First-principles data

When Rb2NaInI4 in P2/m is calculated with PBEsol, the cell volume V (Z = 1) is 338.8 Å³ and the volume per atom is 42.35 Å³. We ran PET-OMat-S (machine-learned potential) on the Hf-Cr-Zn compound HfCr4Zn3 in P4/mmm (remark: not the ground state) and found that its unit cell volume (8 atoms) is 121.9 Å³. We ran PBE on HfMo3N4 (hafnium molybdenum nitride) in P4/mmm and found that its unit cell volume is 84.96 Å³, its number of atoms in the cell is 8 and its volume per atom is 10.62 Å³. When Th3Si2 (thorium silicide) in P4/mbm is calculated with r2SCAN+rVV10, the cell volume V is 254.5 Å³ and the number of formula units Z is 2. We ran PBE on spinel iron orthotitanate in Fd-3m and found that its volume of the conventional unit cell is 619.4 Å³ and its number of formula units Z is 8. When Ta3Zn2N (tantalum zinc nitride) in P4132 is calculated with r2SCAN+rVV10, the volume of the conventional unit cell is 333.1 Å³, the number of atoms in the cell is 24 and the volume per atom is 13.88 Å³. When NaPdTeO6 in P-31c is calculated with r2SCAN, the cell volume is 233.1 Å³, the number of formula units Z is 2 and the volume per atom is 12.95 Å³. When Ba4MnTaO8 in Cmmm is calculated with r2SCAN+U, the conventional cell volume is 444.4 Å³ and the number of formula units Z is 2. When CrPtF6 (chromium platinum fluoride) in P-31c is calculated with MACE-MPA-0 (machine-learned potential), the unit-cell volume is 207.8 Å³ and the number of formula units Z is 2. We ran r2SCAN on Sr3Rh2O6 in R-3c and found that its cell volume (hexagonal axes) is 887.0 Å³ and its number of atoms in the cell is 66. When ScNbO4 in P-4m2 is calculated with PBEsol, the cell volume (Z = 1) is 62.53 Å³. We ran PBEsol on cubic antiperovskite Na3TeH and found that its unit-cell volume (Z = 1) is 104.2 Å³. We ran r2SCAN+U on Sr2Ca6Mn8O23 (strontium calcium manganese oxide) in Pmm2 and found that its volume of the conventional unit cell is 427.4 Å³ and its number of formula units Z is 1. We ran PBEsol on alpha-cesium lead tribromide and found that its unit cell volume (Z = 1) is 202.0 Å³. When Cd3Zn3S2Se4 in Cm is calculated with PBEsol, the unit cell volume is 576.2 Å³, the number of atoms in the cell is 24 and the volume per atom is 24.01 Å³. We ran r2SCAN on SeO2 (selenium(IV) oxide) in P212121 and found that its unit cell volume is 182.8 Å³, its number of formula units Z is 4 and its volume per atom is 15.23 Å³. We ran HSE06 on the La-Au-Zn-Sn compound LaAu2ZnSn in F222 and found that its cell volume (Z = 4) is 452.7 Å³. When Y2Si3 (yttrium silicide) in Imm2 is calculated with r2SCAN, the cell volume is 215.0 Å³ and the number of atoms in the cell is 10. When Ti2Al3Ge (titanium aluminum germanide) in Amm2 is calculated with r2SCAN, the unit-cell volume (12 atoms) is 190.2 Å³ and the volume per atom is 15.85 Å³. We ran r2SCAN on CsAgCdTe2 (cesium silver cadmium telluride) in I-4m2 and found that its volume of the conventional unit cell (Z = 2) is 344.0 Å³. When Ni3Ge2 (nickel germanide) in R-3m is calculated with r2SCAN, the cell volume (hexagonal axes) is 388.5 Å³, the number of formula units Z is 6 and the volume per atom is 12.95 Å³. We ran r2SCAN on the Ba-Ag-In-Ga compound BaAgIn2Ga in I4mm and found that its cell volume V (Z = 2) is 261.3 Å³ and its volume per atom is 26.13 Å³. When Au2AsPO8 in C2 is calculated with SevenNet-0 (machine-learned potential), the volume of the unit cell is 378.6 Å³ and the number of formula units Z is 2. We ran r2SCAN+U on Ba2CoNbO6 (barium cobalt niobium oxide) in I4/mmm and found that its volume of the unit cell (20 atoms) is 266.4 Å³ and its volume per atom is 13.32 Å³.